First-principles data

Calculations on orthorhombic HfNbAl [Imma] with r²SCAN yield a conventional cell volume of 225.8 Å³ and a number of atoms in the cell of 12. With r2SCAN+rVV10, we obtain for rhombohedral NaAlPb₂O₆ [R3] a conventional cell volume (hexagonal axes, Z = 3) of 361.4 Å³.